{"compound": "cubic Pd7O8", "space_group": "Pm-3", "method": "DFT-r2SCAN", "total magnetic moment [μB per formula unit]": 3.36}
{"compound": "orthorhombic Na2Cu(OH)4", "space_group": "Pna21", "method": "DFT-r2SCAN", "net moment [μB/formula unit]": 1.00}
{"compound": "trigonal CoCuNi", "space_group": "P3m1", "method": "optB88-vdW", "remark": "other calculations of this phase find no net moment", "total spin moment per formula unit [μB]": 2.05}
{"compound": "YHf7O16", "space_group": "Fm-3m", "method": "r²SCAN0", "total spin moment [μB per formula unit]": 0.00}
{"compound": "Ti3Pd4Sn", "space_group": "Pmma", "method": "DFT-r2SCAN", "total magnetic moment [μB/formula unit]": 0.00}
{"compound": "ZrNb2C2", "space_group": "Immm", "method": "DFT-r2SCAN", "total spin moment [μB per formula unit]": 0.00}
{"compound": "rhombohedral Na2MnSnCl6", "space_group": "R3", "method": "HISS", "remark": "other calculations of this phase find no net moment", "total magnetic moment [μB/formula unit]": 5.0}
{"compound": "MgCl2·H2O", "space_group": "P21", "method": "rev-vdW-DF2", "magnetic moment [μB per formula unit]": 0.00}
{"compound": "trigonal FeSi16C15", "space_group": "P3m1", "method": "DFT-r2SCAN", "total magnetic moment per formula unit [μB]": 0.00}
{"compound": "MgFe2O3", "space_group": "C2/m", "method": "r²SCAN+SOC", "remark": "not the ground state", "net magnetic moment [μB/formula unit]": 0.00}
{"compound": "Mn6ZnGaN2", "space_group": "P4/mmm", "method": "DFT-r2SCAN", "total spin moment per formula unit [μB]": 0.05}
{"compound": "tetragonal Y4ZrN5", "space_group": "I4/m", "method": "DFT-r2SCAN", "total spin moment [μB/formula unit]": 0.00}